First-principles data

[r²SCAN+U] rubidium actinium neptunium oxide (Rb4AcNp3O12) (C2/m): nearest neighbours (Np–O) = 1.94 Å, nearest neighbours (Ac–O) = 2.43 Å, nearest neighbours (Rb–O) = 3.11 Å
[r²SCAN] breyite (monocalcium silicate) (P-1): electron Frohlich coupling = 2.63, electron polaron binding = 171 meV, electron polaron mass = 0.86 m_e, hole Frohlich coupling = 8.12, mean longitudinal polar phonon = 63 meV
[r²SCAN] barium manganese phosphide (BaMn2P2) (I4/mmm), (001) surface plane, outermost layer half a plane of Ba, subsurface P (remark: The ionisation energy lies outside the usual range, so it may be wrong): tensile surface stress averaged over directions = 0.1 N/m
[r²SCAN] Rh2CrSi (I4/mmm): plasma frequency = 2.64 eV, rms Fermi velocity = 3.00 ×10⁵ m/s, resistivity times mean free path = 23.9 ×10⁻¹⁶ Ω m², lowest plasma frequency = 2.15 eV, highest plasma frequency = 3.41 eV, resistivity times mean free path along best axis = 17.0 ×10⁻¹⁶ Ω m²
[r²SCAN] CaBiO(PO4) (P-1), (100) surface, ending in BiO2 over O, from the bulk band edges: surface ionization energy = 6.03 eV
[r²SCAN+rVV10] amorphous Si79B21 oxynitride with 18% N (remark: a learned potential made the glass): mean Born charge (B) = 2.14 e, mean Born charge (N) = -1.94 e, mean Born charge (O) = -1.66 e, mean Born charge (Si) = 3.20 e
[LDA] gold silicide (AuSi4) (Ccce): volume = 15.8 Å³/atom
[r²SCAN with HSE06 band edges] lithium tantalum niobium oxide (Li4Ta3NbO12) (R3), Eu_Li, site 3a at 0 0 0, in the growth that favours it most (remark: further charges may be stable): formation energy with Fermi level in mid gap = -0.61 eV
[r²SCAN] cesium thallium selenide (CsTlSe2) (I4/mcm): formation energy = -0.82 eV/atom
[r²SCAN+U] KVHBP2O9 (P-1): field gradient Vzz (K) = 1.65 ×10²¹ V/m², field gradient's asymmetry (K) = 0.44, quadrupole coupling size (K) = 2.41 MHz, highest NQR line (K) = 1.24 MHz, field gradient Vzz (V) = 7.51 ×10²¹ V/m², field gradient's asymmetry (V) = 0.61
[r²SCAN] Cs2RhCl2F4 (I4/mmm): field gradient Vzz (Cs) = 8.32 ×10²¹ V/m², field gradient's asymmetry (Cs) = 0.00, quadrupole coupling size (Cs) = 0.690 MHz, highest NQR line (Cs) = 0.148 MHz, field gradient Vzz (Rh) = -25.6 ×10²¹ V/m², field gradient's asymmetry (Rh) = 0.00
[r²SCAN] hafnium copper phosphide (HfCuP2) (P4/nmm): colour CIELAB (L*) = 76, colour CIELAB (a*) = 2, colour CIELAB (b*) = 3, colour CIELAB (C*) = 4
[r²SCAN] lanthanum palladium hydride (La3Pd4H12) (Im-3m): shear modulus = 32 GPa, Young's modulus = 86 GPa
[r²SCAN+rVV10] OsBr2F2 (Cmmm): energy above hull = 0.0 meV/atom, cohesive energy = 3.76 eV/atom, density = 6.57 g/cm³, formation energy with spin-orbit coupling = -1.094 eV/atom
[r²SCAN] orthorhombic strontium zirconium trioxide (Pnma), (Sr_Zr + Zr_Sr) defect complex, charge: 0: energy to exchange two nearby atoms = 3.90 eV
[HSE06] cubic Y2O3 (Ia-3), Ca on Y's site next to Ca on Y's site (remark: the host may rearrange around Ca_Y–Ca_Y(+1)): transition level above valence band (+1/0) = 0.40 eV, transition level below conduction band (+1/0) = 5.26 eV
[r²SCAN+rVV10] sodium lanthanum uranium sulfide (NaLaUS4) (Imma): formation energy = -1.93 eV/atom
[r²SCAN] Co2Ni intermetallic (Immm): net magnetic moment = 1.45 μB/atom
[r²SCAN+rVV10] Cs2(N3)Cl (P4/mbm): hole mass (in the ab plane) = 2.0 m_e
[r²SCAN] calcium cobalt silicide (CaCo3Si2) (Imma): largest atomic moment = 0.94 μB, magnetisation = 0.00 T, size of the spin polarisation at Fermi level = 0.00 %, lead of parallel spins over the best other order = -25 meV per magnetic atom
[r²SCAN] barium rhodium phosphide (BaRh3P2) (C2/m): electrons per atom (filled shells, Ba 5p) = 6.0, band centre from the Fermi level (filled shells, Ba 5p) = -13.83 eV, electrons per atom (filled shells, Rh 4d) = 8.3, band centre from the Fermi level (filled shells, Rh 4d) = -3.11 eV, electrons per atom (filled shells, P 3p) = 3.6, band centre from the Fermi level (filled shells, P 3p) = -4.66 eV
[HSE06] Mg4SSe2Te (C2/m): lowest optical phonon at the zone centre (negative if imaginary) = 82.43 cm⁻¹
[r²SCAN] Sc2Rh5B2P (P4/mbm): permittivity at 633 nm (ε1) = 8.7, permittivity at 633 nm (ε2) = 19
[r²SCAN+rVV10] BaAgBSe3 (C2/m): electron density of states mass = 1.4 m_e, effective density of conduction states at 300 K = 4.3e+19 per cm³, distance to the next conduction band = 0.70 eV, hole mass = 0.65 m_e, hole density of states mass = 1.4 m_e, effective density of valence states at 300 K = 3.9e+19 per cm³